Calculated properties

Q: What does DFT (PBEsol) give for ordered Hf0.2Ti0.8C (space group I4/m)?
A: The cell volume V is 207.9 Å³, the number of atoms in the cell is 20 and the volume per atom is 10.40 Å³.

Q: What does DFT (r2SCAN) give for Fe8Mg7LiGe8 (space group P4mm)?
A: The cell volume is 381.4 Å³ and the number of formula units Z is 1.

Task: estimate the PET-MAD-S 1.6 (machine-learned potential) result for HfPd9Ga2 (space group P4/mmm).
Answer: cell volume (Z = 1) 181.0 Å³

Q: What does BEEF-vdW give for HgZn2AsI3 (space group Pm)?
A: The unit cell volume (Z = 1) is 263.1 Å³.

Task: estimate the PET-OMat-S (machine-learned potential) result for SnAuInLi (space group F-43m).
Answer: volume of the unit cell 337.3 Å³ and number of formula units Z 4

Q: What does r2SCAN+U give for Ga-1212 GaCu2EuSr2O7?
A: The cell volume V is 683.3 Å³, the number of formula units Z is 4 and the volume per atom is 13.14 Å³.

Q: What does DFT (PBEsol) give for WMoO6 (space group P6/mmm)?
A: The unit cell volume is 359.7 Å³ and the number of atoms in the cell is 24.

Task: estimate the DFT (LDA) result for Mg2TeS (space group Cm).
Answer: unit cell volume 653.2 Å³ and number of formula units Z 6